Computed values

| Crystal | Space group | System | experiment | Functional | Result |
|---|---|---|---|---|---|
| bcc K | - | - | electron–phonon coupling constant 0.13 (empirical, from tunnelling, Tc and specific heat), Sommerfeld coefficient 2 mJ/(mol K²) (low-temperature heat capacity), plasma energy 3.84 eV (300 K, extrapolated from infrared, Drude fit from infrared) | DFT-r2SCAN | electron-phonon interaction constant λel-ph 0.11; superconducting critical temperature Tc 0.00 K; anisotropic Tc 0.00 K; electronic specific heat coefficient γ including electron-phonon enhancement 1.9 mJ/(K² mol of formula units); Fermi-level density of states g(EF) summed over spin 0.74 per eV per atom; plasma frequency 4.2 eV |
| ZnSe | - | - | linear thermal expansion coefficient 7.2 10⁻⁶/K (300 K), Grüneisen parameter 0.75 (high-temperature value, thermal expansion), heat capacity 49 J/(mol K) (300 K), standard entropy 71.94 J/(mol K) (α, 298.15 K, third law, selected value, low-temperature heat capacity) | PET-OMAD-S (machine-learned potential) | αV/3 (300 K) 6.919 ppm/K; Grüneisen constant γ at 300 K 0.740; CP(T = 300 K) 47.54 J/(mol K); entropy (298.15 K) 72.68 J/(mol K) |
| Ca2RhSbO6 | P21/c | - | - | DFT-r2SCAN | heat capacity Cv at 50 K 21 J/(mol K); heat capacity Cv at 100 K 74 J/(mol K); heat capacity Cv at 200 K 153 J/(mol K); heat capacity Cv at 298 K 193 J/(mol K); heat capacity Cv at 600 K 232 J/(mol K); heat capacity Cv at 1000 K 243 J/(mol K) |
| BiSc3Te2 | Cmcm | - | - | r2SCAN+rVV10, harmonic | first phonon band gap edge ratio from r2SCAN (upper/lower, 1 when there is no gap) 1.27; r2SCAN ZPE 26.4 meV atom⁻¹; vibrational contribution to the entropy at 298 K using the r²SCAN functional 223.8 J/(mol K) |
| Rh2CuSn4 | R-3m | - | - | DFT-r2SCAN | ΔE_hull 61 meV atom⁻¹; cohesive energy Ec 4.26 eV atom⁻¹; DOS(EF) 0.38 per eV per atom; unenhanced Sommerfeld coefficient γ 6.23 mJ/(mol K²); D_calc 8.83 g/cc; formation energy per atom including spin-orbit coupling -0.284 eV atom⁻¹ |
| Ta2Rh3Zn | P-3m1 | - | - | DFT-r2SCAN | ΔE_hull 102 meV atom⁻¹; cohesive energy Ec 6.13 eV atom⁻¹; DOS(EF) 0.58 per eV per atom; unenhanced Sommerfeld coefficient γ 8.16 mJ/(mol K²); D_calc 13.57 g/cc; formation energy per atom including spin-orbit coupling -0.513 eV atom⁻¹ |
| IrPd3Pt4 | I4/mmm | - | - | DFT-r2SCAN | ΔE_hull 46 meV atom⁻¹; cohesive energy Ec 5.25 eV atom⁻¹; DOS(EF) 1.55 per eV per atom; unenhanced Sommerfeld coefficient γ 29.28 mJ/(mol K²); D_calc 17.92 g/cc; formation energy per atom including spin-orbit coupling 0.007 eV atom⁻¹ |
| BaSrO2 | R-3m | - | - | r2SCAN, harmonic, at constant volume | constant-volume heat capacity at 298 K (r2SCAN, harmonic approximation) 92.0 J/(mol K) |
| Ti5MnRh6 | P2/m | - | - | DFT-r2SCAN | ΔE_hull 16 meV atom⁻¹; cohesive energy Ec 5.72 eV atom⁻¹; DOS(EF) 0.75 per eV per atom; unenhanced Sommerfeld coefficient γ 21.1 mJ/(mol K²); D_calc 8.63 g/cc |
| iodosodalite (Na4Al3Si3O12I) | - | - | - | DFT-r2SCAN | S_vib at 50 K 46 J/(mol K); S_vib at 100 K 133 J/(mol K); S_vib at 200 K 304 J/(mol K); S_vib at 298 K 446 J/(mol K); S_vib at 600 K 766 J/(mol K); S_vib at 1000 K 1035 J/(mol K) |
| MoMn2Al | Fm-3m | (001) biaxial strain, ε = -1.5% | - | PBEsol+DMFT | Sommerfeld constant 34.996 mJ/(mol K²) |
| PdAsTe | P213 | - | - | DFT-r2SCAN | ΔE_hull 33 meV atom⁻¹; cohesive energy Ec 3.39 eV atom⁻¹; DOS(EF) 0.50 per eV per atom; unenhanced Sommerfeld coefficient γ 3.54 mJ/(mol K²); D_calc 7.94 g/cc; formation energy per atom including spin-orbit coupling -0.301 eV atom⁻¹ |
| Mg2NiSi | P63/mmc | - | - | PBEsol+DMFT | Sommerfeld constant 4.168 mJ/(mol K²) |
| RbMnRhAs2 | I-4m2 | - | - | DFT-r2SCAN | ΔE_hull 83 meV atom⁻¹; cohesive energy Ec 3.61 eV atom⁻¹; DOS(EF) 0.34 per eV per atom; unenhanced Sommerfeld coefficient γ 4.05 mJ/(mol K²); D_calc 5.73 g/cc |
| Zr2Ru5GeB2 | P4/mbm | - | - | DFT-r2SCAN | ΔE_hull 0.0 meV atom⁻¹; cohesive energy Ec 6.61 eV atom⁻¹; DOS(EF) 0.34 per eV per atom; unenhanced Sommerfeld coefficient γ 8.1 mJ/(mol K²); D_calc 9.77 g/cc |
| epsilon-TaN | P-62m | - | TaN (phase not stated): standard entropy 41.8 J/(mol K) (single crystal, 298 K) | r2SCAN, harmonic | first phonon band gap edge ratio from r2SCAN (upper/lower, 1 when there is no gap) 2.17; r2SCAN ZPE 74.4 meV atom⁻¹; vibrational contribution to the entropy at 298 K using the r²SCAN functional 36.0 J/(mol K) |